We ran r2SCAN meta-GGA on Sc$_{2}$Ti$_{2}$MnRh$_{5}$ [No. 166] and found that its magnetic moment is 0.51 μB per atom.
We ran r2SCAN meta-GGA on IrIn$_{3}$ [No. 62] and found that its magnetic moment is 0.00 μB per atom.
We ran r2SCAN meta-GGA on Pb2VTcO6 [P4/mbm] and found that its magnetic moment is 0.00 μB per atom.
We ran r²SCAN+U+rVV10 on MgMnBr4 [R-3m] (remark: the magnetic order is undecided) and found that its magnetic moment is 0.83 μB per atom.
We ran r2SCAN meta-GGA on SrB6 [Pm-3m] and found that its magnetic moment is 0.00 μB per atom.
When Hf$_{2}$GeO$_{6}$ [No. 150] is calculated with HSE06 hybrid DFT, the magnetic moment is 0.00 μB per atom.
We ran r²SCAN+U on SrLaNiFeO$_{6}$ [No. 146] and found that its magnetic moment is 0.50 μB per atom.
When Pd$_{3}$Fe [No. 12] (constrained to the Ni$_{3}$Fe lattice) is calculated with DFT (PBEsol), the magnetic moment is 0.79 μB per atom. Experimentally, unstrained Pd3Fe (Cu3Au type, Pm-3m) has a saturation moment per atom of 1.06 μB (300 K).
We ran r2SCAN meta-GGA on Sr$_{2}$ScVO$_{6}$ [No. 155] and found that its magnetic moment is 0.00 μB per atom.
We ran r2SCAN meta-GGA on CaCdZn [No. 44] and found that its magnetic moment is 0.00 μB per atom.
We ran r²SCAN+rVV10 on LiRuF$_{6}$ [No. 148] and found that its magnetic moment is 0.00 μB per atom.
We ran r²SCAN+rVV10 on Zr5Sb4 [P63/mcm] and found that its magnetic moment is 0.00 μB per atom.